Computed values

compound, space group, theory, formation energy from the elements [eV/atom]
Rb3Ag11Cd10, P-6, r2SCAN+rVV10, -0.03